formula	space group	theory	result
ScPt₁₂Sn₃	P4/mmm, #123	r2SCAN meta-GGA	volume-normalized absorption cross section of a small nanosphere in water (400–700 nm) 9.4 μm²/μm³; volume-normalized absorption cross section of a small nanosphere in water (700–1350 nm) 2.7 μm²/μm³
Ag2BiO3	Pnn2	r2SCAN meta-GGA	ΔEf -0.64 eV/atom
Mg₃Ru	Pmmn, #59	r2SCAN meta-GGA	bulk modulus K 80 GPa
CoAuSn₄	P4/mmm, #123	r2SCAN meta-GGA	phonon-limited in-plane resistivity ρab at room temperature 18.86 μΩ cm; phonon-limited electrical resistivity ρc at room temperature 17.68 μΩ cm; electron-phonon coupling constant λ 0.343; electron mean free path λ (300 K) 9.178 nm